Calculations on wurtzite-kesterite copper zinc silicon sulfide with an optimally tuned hybrid (PBE-based) yield a tuned short-range Hartree–Fock exchange fraction of 25.8 % and a quadratic spread of the Wannier function used to tune the functional of 3.83 Å².